First-principles data

SnZr3N [#63], P_N defect, 1/6 substitution by hybrid DFT (HSE06) => substitutional energy 1.05 eV
antiperovskite Ca3GeN, Si_Ge defect, 1/8 substitution by DFT (r2SCAN) => substitutional energy 0.57 eV
B2 CuPd [#221], Bi_Pd defect, 1/16 substitution by DFT (r2SCAN) => substitutional energy 0.35 eV
AgNaO [#67], Mg_Ag defect, 1/8 substitution by DFT (r2SCAN) => substitutional energy -1.33 eV
HfMo3Se2Te6 [P3m1], Bi substituting for Te (site 5 of 6), 1 in 24 by r²SCAN+rVV10 => substitutional energy 1.57 eV
Na2LiRhH6 [Fm-3m], Pb substituting for Li, 1 in 4 by hybrid DFT (HSE06) (remark: doubtful: it includes the strain energy of another functional's geometry) => substitutional energy 3.71 eV
Hf3CaN4 [#194], Cd_Ca defect, 1/6 substitution by DFT (PBEsol) => substitutional energy 3.47 eV
monoclinic InVO4 [C2/m], C substituting for O (site 4 of 5), 1 in 16 by hybrid DFT (HSE06) => substitutional energy 7.42 eV